DFT results

## 2H-BaNiO₃, N_O, Δμ at the growth limit of lowest defect ΔHf
r2SCAN with HSE06 band edges results
formation energy with Fermi level at valence band top (charge +1): 2.09 eV
formation energy with Fermi level at valence band top (charge 0): 3.31 eV
formation energy with Fermi level at valence band top (charge -1): 5.87 eV

## α-FeP₄, Ge_P, Wyck. 4e, frac. coords 0.07 0.72 0.86, defect's lowest-energy growth limit
r2SCAN with HSE06 band edges results
formation energy with Fermi level at valence band top (charge +1): 1.38 eV
formation energy with Fermi level at valence band top (charge 0): 0.92 eV
formation energy with Fermi level at valence band top (charge -1): 1.74 eV

## Ag2BiSbSe4 (space group Imma), Co on Sb's site, in the growth that favours it most
r2SCAN with HSE06 band edges results
remark: further charges may be stable
formation energy with Fermi level at valence band top (charge -1): 0.76 eV
formation energy with Fermi level at valence band top (charge -2): 1.56 eV
formation energy with Fermi level at valence band top (charge -3): 2.47 eV
formation energy with Fermi level at valence band top (charge -4): 3.35 eV

## Na2Ga2GeO6 (space group C2/m), F on O's site, site 8j at 0.22 0.16 0.69, in the growth that favours it most
r2SCAN with HSE06 band edges results
remark: further charges may be stable
formation energy with Fermi level at valence band top (charge +1): -2.25 eV
formation energy with Fermi level at valence band top (charge -1): 7.50 eV

## Al2 Bi1 S4 (space group #126), Cl_S, Δμ at the growth limit of lowest defect ΔHf
r2SCAN with HSE06 band edges results
remark: further charges may be stable
formation energy with Fermi level at valence band top (charge +1): -0.97 eV
formation energy with Fermi level at valence band top (charge 0): 1.61 eV
formation energy with Fermi level at valence band top (charge -1): 4.06 eV

## LaNbO4 (space group I41/a), O vacancy, in the growth that favours it most
r2SCAN with HSE06 band edges results
formation energy with Fermi level at valence band top (charge +2): -5.53 eV
formation energy with Fermi level at valence band top (charge +1): -2.07 eV
formation energy with Fermi level at valence band top (charge 0): 1.91 eV
formation energy with Fermi level at valence band top (charge -1): 6.93 eV
formation energy with Fermi level at valence band top (charge -2): 12.41 eV

## Ca4 Mg1 N6 Si2 (space group #70), V_Mg, Δμ at the growth limit of lowest defect ΔHf
r2SCAN with HSE06 band edges results
formation energy with Fermi level at valence band top (charge +2): 3.85 eV
formation energy with Fermi level at valence band top (charge +1): 4.06 eV
formation energy with Fermi level at valence band top (charge -1): 4.62 eV
formation energy with Fermi level at valence band top (charge -2): 5.70 eV

## As2 Cu1 Ga3 Te2 (space group #115), Te_As, Δμ at the growth limit of lowest defect ΔHf
r2SCAN+rVV10 with HSE06 band edges results
formation energy with Fermi level at valence band top (charge +1): 0.20 eV
formation energy with Fermi level at valence band top (charge 0): 1.12 eV
formation energy with Fermi level at valence band top (charge -1): 2.56 eV

## spurrite (Ca₅Si₂O₈(CO₃)), Hᵢ, Δμ at the growth limit of lowest defect ΔHf
r2SCAN with HSE06 band edges results
remark: further charges may be stable
formation energy with Fermi level at valence band top (charge +1): -1.96 eV
formation energy with Fermi level at valence band top (charge -1): 6.15 eV

## O26 Si4 Sr3 Ta6 (space group #189), V_Ta, Δμ at the growth limit of lowest defect ΔHf
r2SCAN with HSE06 band edges results
remark: further charges may be stable
formation energy with Fermi level at valence band top (charge -3): 14.34 eV
formation energy with Fermi level at valence band top (charge -4): 16.95 eV
formation energy with Fermi level at valence band top (charge -5): 18.71 eV

## 4M-YSeF, S_F, Wyck. 2e, frac. coords 1.02 0.25 0.55, defect's lowest-energy growth limit
r2SCAN with HSE06 band edges results
formation energy with Fermi level at valence band top (charge +1): 1.45 eV
formation energy with Fermi level at valence band top (charge 0): 1.53 eV
formation energy with Fermi level at valence band top (charge -1): 2.40 eV

## O2 Te1 (space group #43), F_O, Δμ at the growth limit of lowest defect ΔHf
r2SCAN with HSE06 band edges results
remark: further charges may be stable
formation energy with Fermi level at valence band top (charge +1): -1.64 eV
formation energy with Fermi level at valence band top (charge 0): 1.25 eV
formation energy with Fermi level at valence band top (charge -1): 3.98 eV

## Ba4 O19 Sb6 (space group #197), V_O, Wyck. 2a, frac. coords. 0 0 0, most defect-favoring growth limit
r2SCAN with HSE06 band edges results
remark: further charges may be stable
formation energy with Fermi level at valence band top (charge +2): -3.15 eV

## K3VO3S (space group P21/m), interstitial S, in the growth that favours it most
r2SCAN with HSE06 band edges results
formation energy with Fermi level at valence band top (charge -1): 4.94 eV
formation energy with Fermi level at valence band top (charge -2): 8.64 eV

## As2 Ca1 O6 (space group #162), C_O, Δμ at the growth limit of lowest defect ΔHf
r2SCAN with HSE06 band edges results
remark: further charges may be stable
formation energy with Fermi level at valence band top (charge +4): -4.29 eV
formation energy with Fermi level at valence band top (charge +1): 3.21 eV
formation energy with Fermi level at valence band top (charge 0): 6.15 eV
formation energy with Fermi level at valence band top (charge -1): 10.36 eV

## antifluorite Na₂S (space group #225), Mg_Na, Δμ at the growth limit of lowest defect ΔHf
r2SCAN with HSE06 band edges results
formation energy with Fermi level at valence band top (charge +1): -2.47 eV
formation energy with Fermi level at valence band top (charge 0): 0.95 eV

## VO(PO4) (space group P4/n), interstitial V, in the growth that favours it most
r2SCAN+rVV10 with HSE06 band edges results
remark: further charges may be stable
formation energy with Fermi level at valence band top (charge +5): -5.76 eV
formation energy with Fermi level at valence band top (charge +4): -5.35 eV
formation energy with Fermi level at valence band top (charge +3): -3.95 eV
formation energy with Fermi level at valence band top (charge +2): -2.45 eV

## La4 O8 Si1 (space group #62), P_Si, Δμ at the growth limit of lowest defect ΔHf
r2SCAN with HSE06 band edges results
formation energy with Fermi level at valence band top (charge +1): -3.18 eV
formation energy with Fermi level at valence band top (charge -1): 5.45 eV

## alumotantite (AlTaO₄), Alᵢ, Δμ at the growth limit of lowest defect ΔHf
r2SCAN with HSE06 band edges results
remark: further charges may be stable
formation energy with Fermi level at valence band top (charge +3): -9.73 eV
formation energy with Fermi level at valence band top (charge +2): -5.54 eV

## Ra2 Se3 Sr1 (space group #164), La_Sr, Δμ at the growth limit of lowest defect ΔHf
r2SCAN+rVV10 with HSE06 band edges results
formation energy with Fermi level at valence band top (charge +1): -2.47 eV
formation energy with Fermi level at valence band top (charge 0): 0.44 eV

## As3 In4 P1 (space group #25), C_P, Δμ at the growth limit of lowest defect ΔHf
r2SCAN+rVV10 with HSE06 band edges results
formation energy with Fermi level at valence band top (charge 0): 2.85 eV
formation energy with Fermi level at valence band top (charge -1): 2.87 eV

## diamond cubic Si (space group Fd-3m), Ga on Si's site, in the growth that favours it most
r2SCAN with HSE06 band edges results
formation energy with Fermi level at valence band top (charge 0): 1.00 eV
formation energy with Fermi level at valence band top (charge -1): 1.15 eV

## wurtzite SiC, Siᵢ, Δμ at the growth limit of lowest defect ΔHf
r2SCAN with HSE06 band edges results
formation energy with Fermi level at valence band top (charge +4): 4.07 eV
formation energy with Fermi level at valence band top (charge +3): 4.21 eV
formation energy with Fermi level at valence band top (charge +2): 5.21 eV
formation energy with Fermi level at valence band top (charge +1): 8.00 eV
formation energy with Fermi level at valence band top (charge 0): 10.16 eV
formation energy with Fermi level at valence band top (charge -1): 13.46 eV

## BaSi6ON8 (space group Imm2), La on Ba's site, in the growth that favours it most
r2SCAN with HSE06 band edges results
remark: further charges may be stable
formation energy with Fermi level at valence band top (charge +1): -2.08 eV